Simulation summary

According to SevenNet-l3i5 (machine-learned potential), Pb<sub>2</sub>CuZnO<sub>4</sub> in P4/mmm, No. 123 has a volume of the conventional unit cell of 129.7 Å³ and a number of atoms in the cell of 8.
At the DFT (PBEsol) level, Zr<sub>2</sub>GeSiO<sub>8</sub> in I-4, No. 82 shows a volume of the conventional unit cell of 242.5 Å³, a number of formula units Z of 2 and a volume per atom of 10.10 Å³.
According to hybrid DFT (HSE06), CaCdMgSi2 in I-4m2 has a volume of the conventional unit cell (Z = 2) of 213.9 Å³.
At the rev-vdW-DF2 level, AlB2-type UB<sub>2</sub> shows a volume of the conventional unit cell (3 atoms) of 32.94 Å³ and a volume per atom of 10.98 Å³.
According to r2SCAN+rVV10, H<sub>2</sub>Pb<sub>2</sub>SOI<sub>2</sub> in Cm, No. 8 has a volume of the conventional unit cell (Z = 2) of 393.3 Å³.
At the rev-vdW-DF2 level, CrMnP<sub>2</sub>S<sub>6</sub> in C2, No. 5 shows a volume of the conventional unit cell (Z = 2) of 377.5 Å³.
According to DFT (PBEsol), Cs4Zn2SnSi in Amm2 has a volume of the conventional unit cell of 620.9 Å³ and a number of formula units Z of 2.
At the optB88-vdW level, Ba3Mg2Cu2As4 in P-3m1 shows a volume of the conventional unit cell of 287.0 Å³ and a number of formula units Z of 1.